DFT results

1. Na2WO4 in Fd-3m: DFT-r2SCAN √⟨u²⟩ per Cartesian component for Na at 298 K 0.108 Å, √⟨u²⟩ per Cartesian component for W at 298 K 0.079 Å, √⟨u²⟩ per Cartesian component for O at 298 K 0.102 Å
2. Ni2InGa in P63/mmc: DFT-r2SCAN unscreened Drude plasma frequency ħω_p 5.80 eV, smallest principal Drude plasma energy ħω_p 4.62 eV, lowest plasmon energy ħω_pl 13.78 eV, total solar absorptance of an opaque surface 43 %, luminous transmittance of a 10 nm thick film 29 %, spectral width of the hyperbolic regime 0.00 eV
3. Y3Pt2Ga in P4/mmm, No. 123: r²SCAN+D3(BJ) mean atomic volume 21.4 Å^3/atom
4. Ra2Cu(PO4)2 in C2/m, No. 12: DFT-r2SCAN mh* (5° from a*) 12 mₑ, effective hole mass parallel to b 24 mₑ
5. Sr7Ir4O15 in P21, No. 4: DFT-r2SCAN elastic stiffness constant C11 231 GPa, elastic stiffness constant C12 84.2 GPa, elastic stiffness constant C13 89.8 GPa, elastic stiffness constant C22 186 GPa, elastic stiffness constant C23 82.3 GPa, elastic stiffness constant C33 189 GPa
6. MgMn2Pd5 in I4/mmm, No. 139: r²SCAN with spin–orbit coupling MCA constant -0.21 MJ/m³
7. Mg2Pt4Cu2B in I4/mmm, No. 139: DFT-r2SCAN density of states at the Fermi energy including spin-orbit interaction 0.23 per eV per atom, E_coh (SOC) 4.80 eV per atom
8. TaIrPd2 in Amm2, No. 38: DFT-r2SCAN unscreened Drude plasma frequency ħω_p 2.75 eV, smallest principal Drude plasma energy ħω_p 2.10 eV, total solar absorptance of an opaque surface 43 %, luminous transmittance of a 10 nm thick film 12 %, spectral width of the hyperbolic regime 0.00 eV, interband ε2 averaged over 800–2500 nm 32
9. Si5C3Ge2 in I-4m2, No. 119: DFT-HSE06 lowest zone-centre optic mode frequency (negative when imaginary) 81.61 cm-1
10. LaYNi4Ga2 in P-6m2, +3.6% biaxial strain in the (0001) plane, other dimensions held: DFT-HSE06 near-Fermi-level density of states (DOS, window half-width ≈ 0.2 eV) 0.483 states/eV per atom, energy relative to the unstrained structure 34.18 meV atom⁻¹, average in-plane stress (σxx + σyy)/2 (tensile > 0) 8.040 GPa
11. orthorhombic Zr2WO4(PO4)2, Nb_{Zr} defect: r²SCAN with HSE06 band edges (remark: further charges may be stable) emission FWHM at 300 K for hole capture in charge state 0 0.72 eV
12. BaGa2Sb2 in R-3m, No. 166: r²SCAN+rVV10 Ba 5d contribution to N(EF) in states per eV per Ba atom 0.004, Ga 4s contribution to N(EF) in states per eV per Ga atom 0.003, Ga 4p contribution to N(EF) in states per eV per Ga atom 0.001, Sb 5s contribution to N(EF) in states per eV per Sb atom 0.001, Sb 5p contribution to N(EF) in states per eV per Sb atom 0.008
13. Cmcm Pd3Te2(110) on P63mc AlN(10-10): r²SCAN+rVV10 shortest film–substrate distance 2.10 Å, interfacial dipole 0.497 eV
14. Rb2(NH2)Cl in P21/m, No. 11: r²SCAN+rVV10 mean atomic volume 19.5 Å^3/atom
15. InGaO3 in Pnma, Sn on In's site: a hydrogen-like model (on r²SCAN's band mass) (remark: a hydrogen-like estimate) donor ionisation energy (EC − ED) 0.03 eV, energy separation between the deepest defect level and the nearest band edge 0.03 eV
16. IrPd2Zn8 in Immm, No. 71: DFT-r2SCAN spectral reflectance R(λ) at 450 nm 48 %, spectral reflectance R(λ) at 550 nm 56 %, spectral reflectance R(λ) at 633 nm 59 %, spectral reflectance R(λ) at 650 nm 59 %